DFT results

* Ti2VO6 (P42/mnm), neutral Ti vacancy, 36-atom cell, from the pure elements: DFT-PBEsol formation energy 6.76 eV
* Tb3FeGaS7 (P6_3): DFT-r2SCAN electron mass (along c) 1.9 m_e
* InGaAlSb3 (I4mm): PET-MAD-S 1.6 (machine-learned potential) lowest optical phonon at the zone centre (negative if imaginary) 33.72 cm⁻¹
* C4H14Ga2N2Se5 (C2/c): r2SCAN+rVV10 hole mass (at 9° from c) 2.1 m_e, hole mass (at 9° from the normal to the bc plane) 5.7 m_e, hole mass (along b) 8.1 m_e
* TaNb2W (P4/mmm): DFT-r2SCAN width of hyperbolic range 0.00 eV, mean interband ε2 from 800 to 2500 nm 18
* Tb3ONSe2 (C2/m), Mg on Tb's site, site 4i at 0.19 0 0.68: DD-RSH-CAM (remark: further charges may be stable; 4f levels left out) transition level above valence band (0/-1) 0.75 eV, transition level below conduction band (0/-1) 2.54 eV
* (C8H6O4)(C4H4N2) (P-1): DFT-HSE06 calculated least direct gap 3.91 eV, calculated band gap with spin-orbit coupling 3.83 eV
* RbAl(SO4)2 (P-3m1), holes: HSE06 with spin–orbit coupling Seebeck coefficient at 600 K (doping 1e+18 per cm³) 841 μV/K, Seebeck coefficient at 600 K (doping 1e+19 per cm³) 643 μV/K, Seebeck coefficient at 600 K (doping 1e+20 per cm³) 444 μV/K, Seebeck coefficient at 600 K (doping 1e+21 per cm³) 245 μV/K